Crystal, Space group, Method, Result
hexagonal PdBaNaH3, "P6_3/mmc, hexagonal", DFT-r2SCAN, volume of the conventional unit cell (12 atoms) 193.0 Å³; volume per atom 16.08 Å³
triclinic Cd5S2Se2Te, "P-1, triclinic", DFT-r2SCAN, volume of the unit cell 230.4 Å³; number of formula units Z 1
tetragonal ZnLaGe3, "I-4m2, tetragonal", BEEF-vdW, unit cell volume 219.8 Å³; number of formula units Z 2; volume per atom 21.98 Å³
hexagonal Y2La, "P-6m2, hexagonal", PET-OMAD-S (machine-learned potential), volume of the conventional unit cell (6 atoms) 193.9 Å³
triclinic SnIn5Sb3Te, "P1, triclinic", DFT-HSE06, unit cell volume (Z = 1) 356.5 Å³
tetragonal iridium monoxide, "P4_2/mmc, tetragonal", DFT-r2SCAN, unit cell volume (Z = 2) 45.88 Å³
rhombohedral Ga2Ir3S2, "R-3m, rhombohedral", DFT-r2SCAN, "volume of the unit cell (hexagonal axes, 21 atoms) 338.9 Å³"
KNaO, Cmmm, DFT-PBEsol, cell volume V 246.4 Å³; number of formula units Z 4